crystal & space group & case & theory & refractive index at 589 nm including excitonic effects \\
\hline
Sr$_2$Sn$_3$O$_8$ & C2/m & - & G0W0+BSE & 1.937 \\
SiGe$_3$N$_4$O$_2$ & P1 & under biaxial strain of +4.5% in the (001) plane, other dimensions fixed & G0W0+BSE & 1.930 \\